With r²SCAN shifted to the HSE06 gap, we obtain for KBePaS4 (P21/m, #11) a refractive index at 589 nm normal to the ab plane of 2.56, a refractive index n along [100] at λ = 589 nm of 3.06 and a refractive index for 589 nm light polarised parallel to the b-axis of 3.64. Calculations on tetragonal MgH2(110) on top of tetragonal InGaAs2(100) [zincblende (110)] with r²SCAN+rVV10 with HSE06 band edges yield a valence-band edge of the film above that of the substrate of -2.28 eV and a conduction-band edge of the film above that of the substrate of 2.04 eV. Calculations on Sr3Ca2Ag4 (C2/m, #12) with DFT (r2SCAN) yield an unscreened plasma energy of the conduction electrons of 3.42 eV, a smallest principal Drude plasma energy ħω_p of 2.71 eV, an energy of the lowest plasmon mode of 4.18 eV, a width Δ(ħω) of the transparency band above the plasmon of 0.00 eV, a plasmonic quality factor −ε1/ε2 at 633 nm of 1.2 and an αs (opaque sample) of 29 %. Calculations on HgTeO3 (P-1) with DD-r²SCANH with spin-orbit coupling yield a calculated band gap Eg of 4.2 eV.